DFT results

Q: What does PET-OMat-S (machine-learned potential) give for FeAu (R-3m)?
A: The conventional cell volume (hexagonal axes) is 91.73 Å³ and the number of atoms in the cell is 6.

Q: What does r2SCAN+U give for NiFe2O4 (P-1)?
A: The conventional cell volume (35 atoms) is 363.7 Å³.

Task: estimate the r2SCAN+D4 result for NbOBr2F (Imm2).
Answer: conventional cell volume (Z = 2) 245.4 Å³

Task: estimate the r2SCAN+D4 result for CdI2-type SiS2.
Answer: conventional cell volume (Z = 1) 54.79 Å³

Task: estimate the DFT-r2SCAN result for ScPdZnGa (F-43m).
Answer: conventional cell volume 254.2 Å³, number of formula units Z 4 and volume per atom 15.89 Å³

Task: estimate the MACE-MPA-0 (machine-learned potential) result for NaLiTi2O4 (C2/m).
Answer: conventional cell volume (16 atoms) 164.6 Å³ and volume per atom 10.29 Å³

Q: What does DFT-PBEsol give for LaZr2N3 (Immm)?
A: The conventional cell volume (12 atoms) is 171.6 Å³ and the volume per atom is 14.30 Å³.

Task: estimate the r2SCAN+D3 result for CdSiP2 (I-42d).
Answer: conventional cell volume 334.9 Å³, number of atoms in the cell 16 and volume per atom 20.93 Å³